Simulation summary

- cubic CaY<sub>3</sub>Pd<sub>4</sub> intermetallic [No. 229]: PBEsol volume of the unit cell (16 atoms) 331.0 Å³
- tetragonal barium aluminum telluride BaAl<sub>2</sub>Te<sub>4</sub> [No. 97]: PET-OMAD-S (machine-learned potential) cell volume (14 atoms) 476.7 Å³
- hexagonal AsIZn<sub>2</sub> [No. 187]: PBE cell volume V 92.87 Å³, number of formula units Z 1
- orthorhombic zirconium tantalum silicide ZrTaSi<sub>2</sub> [No. 25]: PET-OMAD-S (machine-learned potential) (remark: doubtful: it relaxed to a cell whose proportions differ from the given one's by over 8%) unit cell volume 67.30 Å³, number of atoms in the cell 4
- orthorhombic hafnium zirconium oxide HfZrO [No. 65]: r2SCAN cell volume (Z = 4) 188.8 Å³, volume per atom 15.73 Å³
- orthorhombic CaMgAl intermetallic [No. 74]: PBEsol volume of the conventional unit cell (Z = 4) 286.1 Å³
- monoclinic thallium indium rhenium oxide Tl<sub>2</sub>In<sub>3</sub>Re<sub>5</sub>O<sub>20</sub> [No. 15]: r2SCAN cell volume V 2143 Å³, number of formula units Z 4
- monoclinic Hf<sub>2</sub>Ta<sub>3</sub> intermetallic [No. 12]: PET-OMAD-S (machine-learned potential) volume of the unit cell 190.2 Å³, number of formula units Z 2
- CuGa3S5 [C2]: r2SCAN unit cell volume 733.0 Å³, number of formula units Z 4
- Cu2NiSn [Cmcm]: MACE-MPA-0 (machine-learned potential) cell volume 221.5 Å³, number of atoms in the cell 16, volume per atom 13.85 Å³
- FeCu3C6N6 [P-31m]: PET-OMat-S (machine-learned potential) cell volume 277.4 Å³, number of formula units Z 1
- C5H4INO [Pna21]: r2SCAN+rVV10 cell volume V 615.4 Å³, number of atoms in the cell 48, volume per atom 12.82 Å³
- orthorhombic AlGd<sub>3</sub>S<sub>4</sub>Se<sub>2</sub> [No. 36]: PBE+U unit cell volume 993.6 Å³, number of formula units Z 4
- triclinic scandium titanium nitride Sc<sub>7</sub>Ti<sub>4</sub>N<sub>12</sub> [No. 1]: r2SCAN cell volume (Z = 1) 253.9 Å³
- rhombohedral tungsten vanadium molybdenum carbide W<sub>2</sub>VMoC<sub>4</sub> [No. 160]: HSE06 unit-cell volume (hexagonal axes, 24 atoms) 236.3 Å³, volume per atom 9.845 Å³
- cubic TiRuRhAl intermetallic [No. 216]: PBEsol cell volume 218.4 Å³, number of atoms in the cell 16, volume per atom 13.65 Å³
- Sr3Pt2Bi2I [P63/mmc]: r2SCAN+rVV10 cell volume V 498.7 Å³, number of formula units Z 2, volume per atom 31.17 Å³
- monoclinic GePd<sub>2</sub>Si [No. 11]: PBEsol conventional cell volume 124.2 Å³, number of formula units Z 2
- monoclinic scandium nickel gallium silicide Sc<sub>4</sub>Ni<sub>4</sub>GaSi<sub>3</sub> [No. 10]: HSE06 unit cell volume (Z = 1) 171.4 Å³
- NaCu2VTe4 [P-42m]: HSE06 cell volume (Z = 1) 269.2 Å³
- trigonal RuNi intermetallic [No. 156]: PBEsol unit-cell volume 96.48 Å³, number of formula units Z 4
- monoclinic PtCuZn<sub>4</sub> intermetallic [No. 12]: vdW-DF3-opt1 unit cell volume (Z = 2) 161.0 Å³
- monoclinic thallium gold iodide TlAuI<sub>2</sub> [No. 12]: SCAN+rVV10 conventional cell volume (Z = 2) 319.4 Å³, volume per atom 39.93 Å³
- SrTiO3 [P4mm]: PBEsol volume of the unit cell 59.06 Å³, number of formula units Z 1